Simulation summary

crystal; space group; theory; ρ_calc [g/cm^3]; energy above the lowest-energy combination of other phases [meV per atom]; cohesive energy per atom [eV atom⁻¹]
orthorhombic Sb₂SeS₂; No. 62; r2SCAN+rVV10; 4.56; 88; 3.09